First-principles data

r2SCAN with independent particles and HSE06's gap, at 589 nm gives brookite titanium dioxide (gap: HSE06, wavelength: 589, thickness: 500) a real part of the refractive index at 589 nm (provided the direct gap exceeds the photon energy) of 2.46 and a birefringence Δn at 589 nm for a photon energy below the direct gap of 0.093.